Simulation summary

| formula | space group | method | result | experiment |
|---|---|---|---|---|
| trigonal NaGa3O2F6 | P-3m1, trigonal | HSE06 | calculated least direct gap 6.27 eV; calculated band gap with spin-orbit coupling 6.27 eV | - |
| orthorhombic Ag2HfS3 | Cmce, orthorhombic | HSE06 | calculated least direct gap 2.27 eV; calculated band gap with spin-orbit coupling 1.95 eV; calculated least direct gap with spin-orbit coupling 2.26 eV | - |
| cubic ordered Ga0.25Al0.75As | P-43m, cubic | HSE06 | calculated least direct gap 2.08 eV | Ga0.25Al0.75As (alloy, F-43m): smallest direct gap 2.42 eV (300 K, Schottky barrier photoresponse) |
| Rb2Te2 | Pbam | HSE06 | calculated least direct gap 1.26 eV; calculated band gap with spin-orbit coupling 1.12 eV | - |
| monoclinic SiC3H9Cl | P21/m, monoclinic | HSE06 | calculated least direct gap 7.31 eV; calculated band gap with spin-orbit coupling 7.31 eV | - |
| tetragonal Ti3Au4Sn4 | I-42m, tetragonal | r2SCAN | calculated least direct gap 0.93 eV; calculated band gap with spin-orbit coupling 0.42 eV | - |
| monoclinic AgPtO2 | P2/m, monoclinic | HSE06 | calculated least direct gap 1.96 eV; density 10.23 g/cm³; energy above competing phases 4 meV/atom | - |
| monoclinic Ra2PbMoO6 | C2/m, monoclinic | HSE06 | calculated least direct gap 2.40 eV; density 8.56 g/cm³; energy above competing phases 78 meV/atom | - |